Computed values

According to DFT (r2SCAN), CrMn4Ga in C2/m has a N(E_F) of 0.49 per eV per atom. According to DFT (r2SCAN), Ca2ScAu2 in P4/mbm has an Im ε_inter at ħω = 0.5 eV of 53, an Im ε_inter at ħω = 0.75 eV of 53, an Im ε_inter at ħω = 1 eV of 37, an Im ε_inter at ħω = 1.25 eV of 31, an Im ε_inter at ħω = 1.5 eV of 29 and an Im ε_inter at ħω = 2 eV of 15. According to DFT (r2SCAN), Y3ZnAl3Si2 in P-62m, No. 189 has a stiffness matrix element C11 of 145 GPa, a stiffness matrix element C12 of 56.2 GPa, a stiffness matrix element C13 of 60.2 GPa, a stiffness matrix element C33 of 158 GPa and a stiffness matrix element C44 of 78.0 GPa. At the rVV10 level, WSTe in R3m (remark: doubtful: the gap is so narrow that the bands may be inverted) shows a CBM effective mass of 0.70 mₑ. According to r2SCAN+rVV10, Cs3LaAc2S6 in C2/m, No. 12 has a stiffness matrix element C46 of 8.4 GPa. According to r2SCAN+U, Cu3CoRh2O6 in P-3m1, No. 164 (temperature: 300) has a largest principal value of the r2SCAN+U BTE lattice thermal conductivity tensor at room temperature of 65.57 W/(m K), an average κ_L at room temperature without isotope scattering (r2SCAN+U, phonon BTE) of 61.05 W/(m K), a r2SCAN+U BTE 4ph share of heat-carrying phonon scattering at room temperature of 13.5 %, a phonon mean free path at 50% cumulative lattice thermal conductivity at room temperature (BTE, r2SCAN+U) of 76.7 nm, a κ_ph,a (300 K, r2SCAN+U BTE) of 65.57 W/(m K) and a lattice thermal conductivity along the b axis at room temperature (BTE, r2SCAN+U) of 65.57 W/(m K). According to DFT (r2SCAN), VAu8 in I4/mmm has a shear elastic modulus of 18.2 GPa, an E-modulus of 52.5 GPa, a Poisson coefficient of 0.44, a density of 17.3 g/cc, a bulk modulus B of 146 GPa and a universal anisotropy factor A_U of 1.6. According to r2SCAN+rVV10 with HSE06 band edges, Se_{S} in ordered SrSe0.25S0.75 in C2/m, No. 12 (Wyckoff 2d, x = 0, y = 0.5, z = 0.5, most favourable chemical potentials for this defect) has a charge-state +1 formation energy (E_F at the VB maximum) of 0.00 eV and a charge-state 0 formation energy (E_F at the VB maximum) of 0.01 eV. According to DFT (r2SCAN), TiMnRuGe in I-4m2, No. 119 has a density of 8.18 g/cc, an E_hull (compound itself excluded from the hull) of 150 meV/atom, a cohesion energy of 4.97 eV/atom and a D(E_F) of 0.29 per eV per atom. According to r2SCAN+rVV10 and r2SCAN, AsS2 in C2, No. 5 has an average longitudinal optical (LO) phonon energy of 30 meV. At the r2SCAN+SOC level, electrons in RbBrF6 in R-3m (remark: The electrons are so heavy that they may hop rather than move in bands, which the calculation assumes) shows a maximum power factor divided by relaxation time at room temperature of 14 ×10¹⁰ W/(m K² s), a maximum power factor divided by relaxation time at 600 K of 13 ×10¹⁰ W/(m K² s) and a maximum power factor divided by relaxation time at 900 K of 10 ×10¹⁰ W/(m K² s). At the DFT (r2SCAN) level, ordered Zr0.5Ti2.5Ru2 in P4/mmm, No. 123 shows an Im ε_inter at ħω = 0.5 eV of 68, an Im ε_inter at ħω = 0.75 eV of 35, an Im ε_inter at ħω = 1 eV of 34, an Im ε_inter at ħω = 1.25 eV of 28, an Im ε_inter at ħω = 1.5 eV of 26 and an Im ε_inter at ħω = 2 eV of 36. At the DFT (r2SCAN) level, TiWSi4 in F222, No. 22 shows a N(E) within ~0.2 eV of E_F of 0.279 states/eV per atom, a direction-averaged Drude plasma frequency of 3.325 eV and a ρ_0λ averaged over transport directions of 22.05 10⁻¹⁶ Ω m². At the a search for hops corrected in HSE06 (with a learned potential, which alone relaxed some or all structures) level, scheelite-type CaMoO4 (ion: H, by: interstitial, directions: 3) shows an E_m (H_i, 3D, HSE06) of 0.55 eV. At the r2SCAN+rVV10 level, P63/mmc MoS2(0001) on Cmc21 SrBi2Ta2O9(110) shows a separation work of 0.325 J m⁻², a minimum interfacial distance of 2.79 Å and an interface dipole potential of -0.144 eV. At the r2SCAN+U level, Ca2FeTa2O8 in C2/c, No. 15 shows a saturation magnetization of 0.29 T.